Calculated properties

We ran DFT-r2SCAN on phenakite-type lithium selenate and found that its lithium phonon band centre is 408 cm^-1, its selenium phonon band centre is 337 cm^-1 and its oxygen phonon band centre is 456 cm^-1.